Q: What does PBEsol0 give for K2Mn2SSeTe (Cm)?
A: The net spin moment is 1.43 μB per atom.

Task: estimate the r²SCAN result for Co5Ge3 (C2/c).
Answer: average volume per atom 12.1 Å³ per atom

Task: estimate the r²SCAN result for CeO4Th (P4/mmm).
Answer: ΔE_f -3.95 eV atom⁻¹

Q: What does HSE give for the (001) surface plane of Ba2O4Sc (I4/mmm) (6.6 Å thick film)?
A: The average DOS within approximately ±0.2 eV of the Fermi level is 0.708 states/eV per atom.